Calculated properties

Ni2Pt5Cu2 in C2/m by r²SCAN → nickel electric field gradient (Vzz) -0.82 ×10²¹ V/m², magnitude of the Ni quadrupole coupling constant 3.20 MHz, highest-frequency Ni NQR line 1.62 MHz, copper electric field gradient (Vzz) 1.09 ×10²¹ V/m², copper electric field gradient (EFG) asymmetry parameter 0.45
BaSnO3/Y0.5Bi0.5Sc0.25Lu0.75O3, coherently strained to (001)-oriented BaSnO3 by a dielectric-dependent hybrid + spin-orbit coupling → valence band lineup (BaSnO3 measured from Y0.5Bi0.5Sc0.25Lu0.75O3) -1.470 eV, calculated Eg(BaSnO3) 3.031 eV, calculated Eg(Y0.5Bi0.5Sc0.25Lu0.75O3) 4.140 eV
tetragonal TiCuGaSi in P4/nmm by r²SCAN → shear modulus μ 83.1 GPa, elastic modulus (E) 205 GPa, transverse contraction ratio 0.23, density ρ 6.13 g cm⁻³, bulk modulus B 127 GPa, Ranganathan–Ostoja-Starzewski anisotropy index 0.28
cubic Ba2PuTaO6 in Fm-3m by r²SCAN → CBM effective mass 0.71 m_e